{"formula": "Au2Cs2SeS", "sg": "Amm2, No. 38", "xc": "r2SCAN+rVV10", "electron mass (along a) [m_e]": 0.29, "electron mass (along c) [m_e]": 0.50, "electron mass (along b) [m_e]": 1.1}
{"formula": "TlSbF4", "sg": "P21/c, No. 14", "xc": "r²SCAN", "mean phonon frequency (Tl) [cm-1]": 42, "mean phonon frequency (Sb) [cm-1]": 155, "mean phonon frequency (F) [cm-1]": 242}
{"formula": "PbSb2O6-type CaSb2O6", "sg": "P-31m", "case": "at 600 K", "xc": "r²SCAN", "median free path (heat carriers) [nm]": 19, "median speed (heat carriers) [km/s]": 3.0, "median lifetime (heat carriers) [ps]": 5.9}
{"formula": "OsSn", "sg": "P213", "xc": "LMBJ", "calculated smallest direct gap [eV]": 0.275}
{"formula": "AlZn2AsO6", "sg": "C2/c, No. 15", "xc": "r²SCAN", "remark": "without LO-TO splitting", "highest zone-center phonon frequency [cm-1]": 767}
{"formula": "Ba3Se2Te", "sg": "P-3m1, No. 164", "xc": "PBEsol", "hole mass (harmonic mean over directions) [m_e]": 0.474, "shear modulus (Hill average) [GPa]": 20.96, "Young's modulus (Hill average) [GPa]": 52.98, "elastic constant C11 [GPa]": 63.54, "elastic constant C12 [GPa]": 20.31}
{"formula": "WNbHf2C4", "sg": "C2/m, No. 12", "xc": "HSE06", "density of states within about 0.2 eV of the Fermi level [states/eV per atom]": 0.267}
{"formula": "Ni12Yb2P7", "sg": "P-6, No. 174", "xc": "r²SCAN", "elastic constant (C11) [GPa]": 293, "elastic constant (C12) [GPa]": 137, "elastic constant (C13) [GPa]": 125, "elastic constant (C33) [GPa]": 252, "elastic constant (C44) [GPa]": 60.1}
{"formula": "In5Cu2Mg4", "sg": "P2/m, No. 10", "xc": "r²SCAN", "width of hyperbolic range [eV]": 0.00, "mean interband ε2 from 800 to 2500 nm": 76}
{"formula": "MgZn3Al", "sg": "P21/m", "xc": "r²SCAN", "quadrupole coupling size (Al) [MHz]": 3.20, "highest NQR line (Al) [MHz]": 0.930}
{"formula": "LaTe3", "sg": "Cmcm", "xc": "r2SCAN+rVV10", "layer spacing in the crystal [Å]": 13.31, "shortest contact between layers [Å]": 4.35}
{"formula": "I4/m Hf5Te4(100) on P63/mmc BN(0001)", "xc": "r2SCAN+rVV10 with HSE06 band edges", "remark": "this method failed a lab check: a barrier's change between two metals on one substrate", "electron barrier [eV]": 2.20, "hole barrier [eV]": 3.32}